NaLaEuH6 (space group P3) by DFT (r2SCAN) -> net magnetic moment 7.00 μB per formula unit
CsZr3Ta6N12 (space group P-31m) by DFT (r2SCAN) -> net moment 0.00 μB/formula unit
TaNbVMo (space group F-43m) by DFT (r2SCAN) -> net magnetisation 0.00 μB per formula unit
YTiCl6 (space group Fm-3m) by revTPSS (remark: another spin order may be lower) -> total magnetic moment per formula unit 1.00 μB
GdCd4O(BO3)3 (space group Cm) by r2SCAN0 (remark: in its own antiferromagnetic order) -> magnetic moment per formula unit 0.00 μB
calcite-type FeBO3 (space group R-3c) by B3LYP (remark: in its own antiferromagnetic order) -> net moment per formula unit 0.00 μB
Hf6MnSe2 (space group P-62m) by DFT (r2SCAN) -> net magnetic moment 2.10 μB per formula unit
NbWCo9Cu (space group R3m) by DFT (r2SCAN) (remark: another spin order may be lower) -> magnetic moment per formula unit 9.67 μB
FeCo2Al8 (space group Immm) by DFT (r2SCAN) -> magnetic moment per formula unit 0.00 μB
Zn2InAlAs2S2 (space group P21) by DFT (r2SCAN) -> net moment per formula unit 0.00 μB
Rb2UO4 (space group I4/mmm) by r2SCAN+rVV10 -> magnetic moment per formula unit 0.00 μB
AsTeO4Br (space group P21) by r2SCAN+rVV10 -> total spin moment 0.00 μB per formula unit
Cd2AlPN4 (space group I-4) by r2SCANh -> net magnetic moment 0.00 μB per formula unit
Sr5Fe2IrO10 (space group I4/mmm) by PBE+U (remark: another spin order may be lower) -> total magnetic moment 2.25 μB per formula unit
Ti2Bi2N (space group R-3m) by r2SCAN+rVV10 -> magnetic moment 0.00 μB/formula unit
LuAgO2 (space group P63/mmc) by hybrid DFT (HSE06) -> M_tot per f.u. 0.00 μ_B